Computed values

Na2CdGeO4 (space group Pmn21) by r²SCAN => cell volume V (Z = 2) 230.9 Å³, volume per atom 14.43 Å³
FeNiPt2 (space group P4/mmm, #123) by EAM (force field) => cell volume V (Z = 1) 50.90 Å³, volume per atom 12.73 Å³
CoIn (space group C2/m, #12) by PET-OMat-S (machine-learned potential) => cell volume V 270.2 Å³, number of atoms in the cell 16
As4HfLa4O4Ru2Zr (space group I-42m, #121) by r²SCAN => cell volume V 620.5 Å³, number of formula units Z 2